{"formula": "CaMg6Ga", "sg": "Amm2", "xc": "r2SCAN meta-GGA", "average Bader volume of Ca [Å3]": 15.6, "average Bader volume of Mg [Å3]": 20.3, "average Bader volume of Ga [Å3]": 46.2}
{"formula": "CrLa3Mn3O12Sr", "sg": "R3", "xc": "r2SCAN+U", "average Bader volume of Sr [Å3]": 15.3, "average Bader volume of La [Å3]": 17.2, "average Bader volume of Mn [Å3]": 7.0, "average Bader volume of Cr [Å3]": 7.3, "average Bader volume of O [Å3]": 11.6}
{"formula": "AuIn2Mg5", "sg": "Pbam", "xc": "r2SCAN meta-GGA", "average Bader volume of Mg [Å3]": 7.7, "average Bader volume of Au [Å3]": 42.4, "average Bader volume of In [Å3]": 44.3}
{"formula": "Br6CaMnTl", "sg": "P-3", "xc": "r2SCAN+U+rVV10", "average Bader volume of Tl [Å3]": 26.6, "average Bader volume of Ca [Å3]": 13.8, "average Bader volume of Mn [Å3]": 12.3, "average Bader volume of Br [Å3]": 38.1}
{"formula": "CuPd3Zn", "sg": "Cmcm", "xc": "r2SCAN meta-GGA", "average Bader volume of Pd [Å3]": 15.8, "average Bader volume of Cu [Å3]": 10.9, "average Bader volume of Zn [Å3]": 10.7}
{"formula": "AgAu2GaSc4", "sg": "R-3m", "xc": "r2SCAN meta-GGA", "average Bader volume of Sc [Å3]": 11.5, "average Bader volume of Ag [Å3]": 24.6, "average Bader volume of Au [Å3]": 29.8, "average Bader volume of Ga [Å3]": 24.8}
{"formula": "MgNi6Sn6", "sg": "P6/mmm", "xc": "r2SCAN meta-GGA", "average Bader volume of Mg [Å3]": 6.4, "average Bader volume of Ni [Å3]": 13.4, "average Bader volume of Sn [Å3]": 20.7}
{"formula": "ordered LaIn0.75Ga0.25", "sg": "P4/mmm", "xc": "r2SCAN meta-GGA", "average Bader volume of La [Å3]": 26.0, "average Bader volume of In [Å3]": 35.0, "average Bader volume of Ga [Å3]": 30.3}
{"formula": "Cr2GaPt9", "sg": "P4/mmm", "xc": "r2SCAN meta-GGA", "average Bader volume of Cr [Å3]": 9.4, "average Bader volume of Pt [Å3]": 16.6, "average Bader volume of Ga [Å3]": 10.3}
{"formula": "beta-F2Sn", "xc": "r2SCAN meta-GGA", "average Bader volume of Sn [Å3]": 23.6, "average Bader volume of F [Å3]": 15.6}
{"formula": "Al7SiSr2", "sg": "P-4m2", "xc": "r2SCAN meta-GGA", "average Bader volume of Sr [Å3]": 19.7, "average Bader volume of Al [Å3]": 21.6, "average Bader volume of Si [Å3]": 29.7}
{"formula": "F5VY", "sg": "C2/c", "xc": "r2SCAN+U", "average Bader volume of Y [Å3]": 12.3, "average Bader volume of V [Å3]": 10.9, "average Bader volume of F [Å3]": 16.2}
{"formula": "InSe3Si", "sg": "P-31m", "xc": "r2SCAN+rVV10", "average Bader volume of In [Å3]": 17.2, "average Bader volume of Si [Å3]": 10.4, "average Bader volume of Se [Å3]": 32.4}
{"formula": "NbNi5Pt6", "sg": "Cmmm", "xc": "r2SCAN meta-GGA", "average Bader volume of Nb [Å3]": 11.2, "average Bader volume of Ni [Å3]": 10.3, "average Bader volume of Pt [Å3]": 16.7}
{"formula": "AlWZr", "sg": "Imma", "xc": "r2SCAN meta-GGA", "average Bader volume of Zr [Å3]": 15.4, "average Bader volume of W [Å3]": 27.8, "average Bader volume of Al [Å3]": 10.6}
{"formula": "Ba2BiGa11O20", "sg": "Cm", "xc": "r2SCAN meta-GGA", "average Bader volume of Ba [Å3]": 24.4, "average Bader volume of Bi [Å3]": 20.8, "average Bader volume of Ga [Å3]": 8.3, "average Bader volume of O [Å3]": 14.3}
{"formula": "NaSeF5", "sg": "Pnma", "xc": "r2SCAN meta-GGA", "average Bader volume of Na [Å3]": 8.3, "average Bader volume of Se [Å3]": 13.1, "average Bader volume of F [Å3]": 15.6}
{"formula": "BeF4Tl2", "sg": "Pnma", "xc": "r2SCAN meta-GGA", "average Bader volume of Tl [Å3]": 27.1, "average Bader volume of Be [Å3]": 1.3, "average Bader volume of F [Å3]": 14.7}
{"formula": "CoMoNb", "sg": "Fddd", "xc": "r2SCAN meta-GGA", "average Bader volume of Nb [Å3]": 14.6, "average Bader volume of Mo [Å3]": 16.3, "average Bader volume of Co [Å3]": 12.9}
{"formula": "AgBr4HgNa", "sg": "Imma", "xc": "r2SCAN+rVV10", "average Bader volume of Na [Å3]": 9.2, "average Bader volume of Ag [Å3]": 19.8, "average Bader volume of Hg [Å3]": 27.0, "average Bader volume of Br [Å3]": 36.6}
{"formula": "CrPtRh", "sg": "I4mm", "xc": "r2SCAN meta-GGA", "average Bader volume of Cr [Å3]": 9.7, "average Bader volume of Rh [Å3]": 15.2, "average Bader volume of Pt [Å3]": 17.0}
{"formula": "HfIrZn11", "sg": "C2/m", "xc": "r2SCAN meta-GGA", "average Bader volume of Hf [Å3]": 16.3, "average Bader volume of Ir [Å3]": 20.4, "average Bader volume of Zn [Å3]": 13.9}
{"formula": "F5MgTl", "sg": "C2/c", "xc": "r2SCAN meta-GGA", "average Bader volume of Tl [Å3]": 14.5, "average Bader volume of Mg [Å3]": 4.5, "average Bader volume of F [Å3]": 15.5}
{"formula": "Rb2PbW3O12", "sg": "R-3m", "xc": "r2SCAN meta-GGA", "average Bader volume of Rb [Å3]": 30.0, "average Bader volume of Pb [Å3]": 13.5, "average Bader volume of W [Å3]": 8.6, "average Bader volume of O [Å3]": 15.3}
{"formula": "MoRu", "sg": "C2/m", "xc": "r2SCAN meta-GGA", "average Bader volume of Mo [Å3]": 13.8, "average Bader volume of Ru [Å3]": 15.3}
{"formula": "CeCoSi", "sg": "P4/nmm", "xc": "r2SCAN meta-GGA", "average Bader volume of Ce [Å3]": 23.2, "average Bader volume of Co [Å3]": 13.3, "average Bader volume of Si [Å3]": 19.2}
{"formula": "Ba4O12SrU3", "sg": "C2", "xc": "r2SCAN+U", "average Bader volume of Ba [Å3]": 24.8, "average Bader volume of Sr [Å3]": 15.8, "average Bader volume of U [Å3]": 15.8, "average Bader volume of O [Å3]": 15.5}
{"formula": "Ce2KSe6Tl3", "sg": "C2/m", "xc": "r2SCAN+rVV10", "average Bader volume of K [Å3]": 20.6, "average Bader volume of Tl [Å3]": 31.7, "average Bader volume of Ce [Å3]": 20.1, "average Bader volume of Se [Å3]": 35.2}
{"formula": "AgGa2Sc5", "sg": "I4/mcm", "xc": "r2SCAN meta-GGA", "average Bader volume of Sc [Å3]": 14.3, "average Bader volume of Ag [Å3]": 39.7, "average Bader volume of Ga [Å3]": 29.4}
{"formula": "C3Mo2V2", "sg": "C2/m", "xc": "r2SCAN meta-GGA", "average Bader volume of V [Å3]": 8.4, "average Bader volume of Mo [Å3]": 13.7, "average Bader volume of C [Å3]": 9.9}
{"formula": "Ge2NV4", "sg": "Pbam", "xc": "r2SCAN meta-GGA", "average Bader volume of V [Å3]": 10.6, "average Bader volume of Ge [Å3]": 18.3, "average Bader volume of N [Å3]": 9.9}
{"formula": "Cl10Sc7", "sg": "C2/m", "xc": "r2SCAN meta-GGA", "average Bader volume of Sc [Å3]": 15.4, "average Bader volume of Cl [Å3]": 30.0}